Computed values

[r²SCAN] LT-Li6PS5I: electron polaron coupling constant α = 1.68, polaron binding energy for electrons = 69 meV, polaron-renormalized electron effective mass = 0.59 m0, hole Fröhlich coupling constant = 3.54, E_bind of the hole polaron = 150 meV, effective mass of the hole polaron = 5.1 m0
[GGA-PBEsol] Co1 Pt3 Ru2 V2 (Fmmm): electronic density of states near the Fermi level (within about 0.4 eV) = 0.937 states/eV per atom, arithmetic mean of the Voigt and Reuss shear moduli = 177.4 GPa, VRH Young's modulus = 443.6 GPa, highest zone-center phonon frequency of the computed cell = 260.6 cm-1, νH = 0.250, isotropic aggregate VP = 6.007 km s⁻¹
[r2SCAN+U] Ca1 Co1 O8 Te2 (Cmmm): Pugh's ductility index (B/G) = 2.24, vl = 6.30 km s⁻¹, speed of sound (transverse waves) = 3.34 km s⁻¹, average speed of sound = 3.73 km s⁻¹, TD = 481 K, lower limit of lattice thermal conductivity = 1.4 W/mK
[r²SCAN] Nb0.5Mo0.5Pt (Pmma), random solid solution: volume = 15.7 Å^3/atom
[HSE] K1 O2 Pb1 (P-1): calculated lowest direct bandgap = 2.68 eV, calculated energy gap including spin-orbit interaction = 2.55 eV, calculated lowest direct bandgap including spin-orbit interaction = 2.68 eV
[r²SCAN] fluorite-type RaF2, (1 1 1) slab, 11.0 Å thin film: surface ionisation energy = 7.34 eV
[r²SCAN] amorphous Si69Ca31 oxynitride with 10% N (remark: a learned potential made the glass): static relative permittivity εr = 7.501
[MACE-MPA-0 (machine-learned potential)] Al1 Cd1 Co1 Rh1 (F-43m): softest optical mode frequency at q = 0 (negative if unstable) = 170.6 cm-1
[MACE-MPA-0 (machine-learned potential)] VNiAs (P-62m): second-order elastic constant C44 = 86.60 GPa, νH = 0.299, isotropic aggregate VP = 5.877 km s⁻¹, vt (polycrystal) = 3.146 km s⁻¹, θD from the mean sound velocity = 444.1 K
[r2SCAN+D3(BJ)] O6 Ru1 Sr2 Ti1 (P4/mmm), P4/mmm-ordered, unlike-pair fraction 33%: electronic density of states near the Fermi level (within about 0.4 eV) = 0.336 states/eV per atom
[r²SCAN] Cu1 Ta2 (I4/mmm), in the Ta2Pt lattice: softest optical mode frequency at q = 0 (negative if unstable) = 88.32 cm-1
[PBE0] NaCl-type TmTe, 4f states included as valence states: calculated lowest direct bandgap = 1.48 eV; vs experimental value: band gap 0.3 eV (approximate value)
[r2SCAN+rVV10 with HSE06 band edges] orthorhombic SiAs2, oxygen atom occupying an arsenic lattice site, 4g (0.17, 0.29, 0): zero-phonon transition energy for hole capture by the q = -1 defect = 0.96 eV, E_rel (h⁺ capture at q = -1) = 0.28 eV, avg. phonon energy (h⁺ capture at q = -1) = 25 meV, lower bound on the Huang–Rhys factor S for hole capture in charge state -1 = 11.2, classical energy barrier for hole capture by multiphonon emission at charge -1 = 0.40 eV, luminescence band maximum for radiative capture of a hole by the defect with charge -1 = 0.67 eV
[r2SCAN+U] Bi1 Fe1 O6 Pa1 (Cmm2): volume = 13.8 Å^3/atom
[r²SCAN] TaCu4Zn5 (P4/mmm): bulk modulus = 144 GPa
[r²SCAN] O2 S1 Tm2 (P-3m1): elastic constant C11 = 237 GPa, elastic constant C12 = 101 GPa, elastic constant C13 = 85.2 GPa, elastic constant C33 = 234 GPa, elastic constant C44 = 91.1 GPa, elastic constant C14 = 7.4 GPa